First-principles data

Within MACE-MPA-0 (machine-learned potential), Ga2PAs (Cm) is found to have a cell volume V of 533.1 Å³ and a number of atoms in the cell of 24.

Within r2SCAN, SrTi4(AsO4)6 (R-3) is found to have a unit cell volume (hexagonal axes, 105 atoms) of 1477 Å³.

Within optB86b-vdW, alpha-Ca is found to have a cell volume (4 atoms) of 162.3 Å³.

ScGaAs2 (P3m1) was studied in PET-MAD-S 1.6 (machine-learned potential), where its cell volume V equals 103.0 Å³ and its number of atoms in the cell equals 4.

CaSnS3 (Cmcm) was studied in r2SCAN+SOC, where its volume of the conventional unit cell (20 atoms) equals 433.7 Å³ and its volume per atom equals 21.68 Å³.

Ge8S5SeTe2 (P2/m) was studied in PBEsol, where its unit-cell volume equals 335.6 Å³ and its number of atoms in the cell equals 16.

Within r2SCAN, HoFe4Ge2 (P42/mnm) is found to have a unit cell volume (Z = 2) of 210.7 Å³.

CdHgS2 (R-3m) was studied in HSE12s+SOC, where its unit-cell volume (hexagonal axes) equals 246.1 Å³ and its number of formula units Z equals 3.

Within r2SCAN+rVV10, LuYO2(O2) (Cm) is found to have a unit-cell volume (Z = 2) of 148.6 Å³.

Within LDA, CsCl-type VMn is found to have a volume of the unit cell (2 atoms) of 22.24 Å³.

Within r2SCAN, AuAg4 (I4/mmm) is found to have a unit cell volume (Z = 2) of 173.1 Å³.

Within HISS, chalcopyrite CdSnAs2 (I-42d) is found to have a volume of the unit cell of 445.2 Å³ and a number of atoms in the cell of 16.

Cd2ZnS3 (C2) was studied in Stillinger-Weber (force field), where its unit cell volume equals 553.9 Å³ and its number of atoms in the cell equals 24.

BiAlBr6 (P-1) was studied in r2SCAN+rVV10, where its unit cell volume equals 520.3 Å³ and its number of atoms in the cell equals 16.

Cs2PbCu2Br6 (C2/m) was studied in r2SCAN+rVV10, where its volume of the unit cell (Z = 2) equals 753.3 Å³ and its volume per atom equals 34.24 Å³.

Within r2SCAN, Mg2PdZn (Fm-3m) is found to have a volume of the unit cell (16 atoms) of 261.3 Å³.

Rb2VF5 (Immm) was studied in PBEsol, where its conventional cell volume equals 288.5 Å³ and its number of formula units Z equals 2.

Within PET-OMat-S (machine-learned potential), Ti2Ag (P2/m) is found to have a conventional cell volume (Z = 2) of 103.0 Å³.

In3Ga4SbAs6 (Cm) was studied in HSE06, where its volume of the conventional unit cell equals 728.1 Å³ and its number of formula units Z equals 2.

Rh2CuAl (P4/mmm) was studied in HSEsol, where its conventional cell volume (Z = 1) equals 50.36 Å³.

Within optB88-vdW, Hf2Si (I4/mcm) is found to have a unit cell volume of 224.8 Å³ and a number of formula units Z of 4.

Within optB88-vdW, HfZr3C4 (Cmmm) is found to have a unit cell volume of 205.5 Å³ and a number of atoms in the cell of 16.

Within PBEsol+D3(BJ), chalcopyrite CuInTe2 is found to have a unit-cell volume of 454.1 Å³ and a number of formula units Z of 4.

Within HSE06+D3, Bi2S3 (Pnma) is found to have a volume of the unit cell of 472.4 Å³ and a number of formula units Z of 4.

Within EAM (force field), CoAu3 (P4/mmm) (remark: not the ground state) is found to have a cell volume (Z = 1) of 61.94 Å³.

Within BEEF-vdW, Li4Sr3SnGeN6 (Cm) is found to have a unit cell volume (30 atoms) of 424.3 Å³ and a volume per atom of 14.14 Å³.

Within r2SCAN+rVV10, BaPdThSe3 (Cmcm) is found to have a volume of the conventional unit cell of 638.9 Å³ and a number of atoms in the cell of 24.

LaCuZn (P-6m2) was studied in r2SCAN, where its unit cell volume (Z = 1) equals 64.86 Å³.

Within PBE, PrOs3B2 (P6/mmm) is found to have a volume of the unit cell of 83.58 Å³ and a number of atoms in the cell of 6.

Within PBE, LaMn3Si2 (Imma) is found to have a volume of the unit cell of 377.8 Å³, a number of atoms in the cell of 24 and a volume per atom of 15.74 Å³.

Na6Mn3Br14 (P3) was studied in r2SCAN+U+rVV10, where its unit cell volume equals 676.0 Å³ and its number of atoms in the cell equals 23.

Within PBEsol, Al3P2As (P3m1) is found to have a cell volume of 127.3 Å³ and a number of atoms in the cell of 6.